First-principles data

We ran r2SCAN on Rb$_2$MgI$_3$Cl (space group Immm) and found that its static dielectric constant is 9.1. When SrHOBr (space group P63mc) (on the lattice of SrHOCl) is calculated with r²SCAN+D3(BJ), the static dielectric constant is 5.8.